Simulation summary

| crystal | symmetry | theory | m*_cond (electrons, HSE06 bands) [mₑ] |
|---|---|---|---|
| Hg2ZnS3 (mercury zinc sulfide) | Cmc2_1, #36 | a thermal average over PBEsol's bands (fitted to HSE06's) | 0.128 |